Calculated properties

MgSc2SnO6 (P-6m2)
functional: SevenNet-0 (machine-learned potential)
unit cell volume (10 atoms): 124.0 Å³

Li2AuSn (F-43m, #216)
functional: PBEsol
cell volume (16 atoms): 268.5 Å³
volume per atom: 16.78 Å³

Ag3Cu4Al5 (Cmm2, #35)
functional: PBEsol
cell volume: 356.2 Å³
number of atoms in the cell: 24
volume per atom: 14.84 Å³

NaAgSnCl6 (P-31c, #163)
functional: r2SCAN+rVV10
unit cell volume (18 atoms): 440.1 Å³

Sn3ZnO4 (P-1, #2)
functional: PBEsol
unit cell volume (16 atoms): 274.1 Å³
volume per atom: 17.13 Å³

CoFeF6 (R-3)
functional: HSE06
unit cell volume (hexagonal axes): 321.1 Å³
number of atoms in the cell: 24

SnSb3 (Pmm2, #25)
functional: MS-PBEl
remark: doubtful: it relaxed to a cell whose proportions differ from the given one's by over 8%
cell volume: 115.3 Å³
number of formula units Z: 1

V7Re (I4/mmm, #139)
functional: OFR2
unit-cell volume (Z = 2): 211.5 Å³
volume per atom: 13.22 Å³

LuVCd (Fmm2)
functional: PBEsol
volume of the unit cell: 244.2 Å³
number of atoms in the cell: 12

WAl3 (Fmmm, #69)
functional: r²SCAN
cell volume V (Z = 4): 238.8 Å³

ErCl3 (C2/m)
functional: r2SCANh
unit cell volume: 498.2 Å³
number of atoms in the cell: 16
volume per atom: 31.14 Å³

ZnO (F-43m)
functional: r²SCAN
volume of the unit cell (Z = 4): 94.97 Å³

aluminum tantalate (P-4m2, #115)
functional: SevenNet-l3i5 (machine-learned potential)
unit cell volume (Z = 1): 60.37 Å³

BaNiC2O6 (R-3m)
functional: MACE-MPA-0 (machine-learned potential)
remark: not the ground state
unit-cell volume (hexagonal axes): 377.6 Å³
number of atoms in the cell: 30
volume per atom: 12.59 Å³

ilmenite CdSnO3 (R-3)
functional: AM05
volume of the unit cell (hexagonal axes): 396.9 Å³
number of formula units Z: 6

Pd3Au (I4/mmm, #139)
functional: MACE-MPA-0 (machine-learned potential)
unit cell volume: 129.3 Å³
number of formula units Z: 2
volume per atom: 16.17 Å³

hafnium(IV) nitride (P-43m, #215)
functional: PBE
conventional cell volume (7 atoms): 117.3 Å³

Ti3Re2Sn (P4/mmm, #123)
functional: r²SCAN
volume of the unit cell (6 atoms): 97.02 Å³

MoMnRuRh (P4mm)
functional: r²SCAN
volume of the conventional unit cell: 56.60 Å³
number of formula units Z: 1

rock-salt sodium chloride (Fm-3m, #225)
functional: revPBE
unit cell volume: 197.7 Å³
number of atoms in the cell: 8

K2CdSe2O6 (R-3m, #166)
functional: MACE-MPA-0 (machine-learned potential)
volume of the unit cell (hexagonal axes, 33 atoms): 566.3 Å³

ScLu2AlO6 (C2/m, #12)
functional: MACE-MPA-0+D3(BJ) (machine-learned potential)
unit-cell volume (Z = 2): 220.9 Å³
volume per atom: 11.04 Å³

Th3P4-type La3S4
functional: r²SCAN
unit-cell volume (Z = 4): 671.7 Å³
volume per atom: 23.99 Å³

CsCdSb (P4/nmm, #129)
functional: PBEsol
volume of the conventional unit cell (6 atoms): 212.2 Å³
volume per atom: 35.36 Å³

Co4Ni2Al3In3 (I4/mmm, #139)
functional: HISS
remark: doubtful
volume of the conventional unit cell: 348.1 Å³
number of formula units Z: 2

Er2CdS4 spinel
functional: vdW-DF-cx
conventional cell volume (Z = 8): 1361 Å³

BeCd2O3 (Imm2, #44)
functional: PBEsol
cell volume: 147.6 Å³
number of formula units Z: 2

Al2In2N2PAs (Pmm2)
functional: LDA
cell volume: 138.3 Å³
number of atoms in the cell: 8

CAl4Cl6O (R3m, #160)
functional: r2SCAN+D3(BJ)
unit cell volume (hexagonal axes): 941.7 Å³
number of atoms in the cell: 36

AlTaP2N6 (C2/c)
functional: r²SCAN
conventional cell volume: 419.2 Å³
number of atoms in the cell: 40
volume per atom: 10.48 Å³

mercurous fluoride (I4/mmm, #139)
functional: LDA+SOC
volume of the unit cell: 135.8 Å³
number of atoms in the cell: 8
volume per atom: 16.98 Å³

Ge2SeSO6 (Pm, #6)
functional: PBEsol
unit-cell volume (Z = 1): 155.9 Å³